With r2SCAN, we obtain for YbReO3 (Pnma) a unit-cell volume of 233.6 Å³ and a number of formula units Z of 4.
Calculations on Hf₂RuAl₃ (P6₃/mmc) with MACE-MPA-0 (machine-learned potential) yield a unit-cell volume of 202.0 Å³ and a number of atoms in the cell of 12.
With r2SCAN, we obtain for Ni2GaSi (P4/mmm) a unit-cell volume (4 atoms) of 45.59 Å³.
Calculations on Mg2AuAg (P4/mmm) with r2SCAN+rVV10 yield a unit-cell volume of 69.64 Å³ and a number of atoms in the cell of 4.